DFT results

We ran PBE0 on ZrSr23Ba8O32 in P4/mmm and found that its unit cell volume is 1150 Å³ and its number of formula units Z is 1.
We ran r²SCAN on BiCaCsBr6 in P-31m and found that its unit cell volume (18 atoms) is 728.4 Å³.
We ran HSE on MnTiWReTa4 in Pmm2 and found that its unit cell volume is 387.7 Å³ and its number of atoms in the cell is 24.
When TiAl2O5 in C2/c is calculated with r²SCAN, the unit cell volume is 300.2 Å³ and the number of atoms in the cell is 32.